Compound; Space group; Case; Theory; Remark; Result
K2TlSeS; P21/m; -; HSE; -; calculated band-gap energy 0.00 eV
NiPdSi2(010) slab; Pmc2_1, No. 26; outermost layer Pd, subsurface Si; r²SCAN; -; specific surface energy 1.89 J m-2
platinum silicide/indium phosphide (110) metal-semiconductor junction; -; -; r2SCAN with HSE06 band edges; "this method failed a lab check: a barrier's change between two contacts on one III–V crystal; this method failed a lab check: a barrier's change between two nitrides or other such compounds on Si or Ge"; "n-type Schottky barrier 0.351 eV; p-type Schottky barrier 0.985 eV"
Li5TcO6; C2/m, No. 12; -; r²SCAN; -; specific heat at constant volume at 298 K 0.967 J/(g K)
triclinic ruthenium tetraphosphide; -; H_i defect, under the most favorable growth conditions for the defect; r2SCAN with HSE06 band edges; -; defect formation energy at mid-gap 1.71 eV
C20H24N2O10; P-1; -; r2SCAN+rVV10; -; "2p orbital population per C atom (occupied states) 2.6; carbon 2p band centre (filled states only, valence band top at zero) -5.18 eV; 1s orbital population per H atom (occupied states) 0.6; hydrogen 1s band centre (filled states only, valence band top at zero) -6.27 eV; 2p orbital population per O atom (occupied states) 4.8; oxygen 2p band centre (filled states only, valence band top at zero) -3.58 eV"
SrYMgIn; F-43m, No. 216; -; r²SCAN; -; "unscreened free-electron (Drude) plasma energy 2.91 eV; energy of the lowest-lying plasmon 10.27 eV; plasmonic figure of merit −ε′/ε″ at 633 nm 0.25; fraction of incident sunlight absorbed by an opaque specimen 43 %; luminous transmittance of a 10 nm thick film 26 %; absorptive part ε_2 of the interband dielectric function averaged from 800 to 2500 nm 33"
amorphous SiN1.04O0.44 deposited on Ga2AsP; -; -; r²SCAN; "a learned potential made the glass; this method failed its lab check"; "density ρ of the insulating film 2.609 g cm⁻³; high-frequency dielectric constant of the insulator 3.225"
La2Ni3RuSi4; P-4m2, No. 115; -; r²SCAN; -; ΔE_f -0.81 eV atom⁻¹
Mg4Cu2In5; P2/m, No. 10; -; r²SCAN; -; "ħω_p 6.56 eV; Fermi-surface rms average of v_F 10.2 ×10⁵ m/s; figure of merit ρ_0λ 12.4 ×10⁻¹⁶ Ω m²; lowest plasma frequency ω_p 5.69 eV; largest principal plasma frequency 7.61 eV; resistivity scaling figure of merit ρλ for the best axis 10.0 ×10⁻¹⁶ Ω m²"
ScIrAl; P-62m, No. 189; -; r²SCAN; -; "real relative permittivity (n² − k²) at 633 nm 1.1; ε″(633 nm) 20"
SrCa5Mg3; P6_3/mcm, No. 193; -; r²SCAN; -; "width of the photon-energy range with hyperbolic dispersion 0.00 eV; absorptive part ε_2 of the interband dielectric function averaged from 800 to 2500 nm 28"